[DFT-LDA] InBN₂ in P4̄m2: unit cell volume = 38.60 Å³, number of atoms in the cell = 4